Calculated properties

Within optB86b-vdW, Al3PS3 in Pm is found to have a unit-cell volume (7 atoms) of 148.8 Å³. Within DFT (PBEsol), KAuS2O8 in P-1 is found to have a unit-cell volume of 173.1 Å³, a number of atoms in the cell of 12 and a volume per atom of 14.43 Å³. LiMg2NiO4 in C2/m was studied in r2SCAN+U, where its unit-cell volume (Z = 2) equals 141.4 Å³. LaHfRh2 in P4/mmm was studied in DFT-LDA, where its unit-cell volume (4 atoms) equals 74.92 Å³ and its volume per atom equals 18.73 Å³.